{"formula": "antifluorite Be₂B", "xc": "PBE0", "orientation-averaged shear modulus G [GPa]": 101, "polycrystalline Young's modulus E [GPa]": 248, "orientation-averaged Poisson's ratio": 0.228, "elastic stiffness constant C11 [GPa]": 244, "elastic stiffness constant C12 [GPa]": 106, "elastic stiffness constant C13 [GPa]": 106, "experimental value": "shear modulus 123 GPa (ceramic, ultrasonic velocity)"}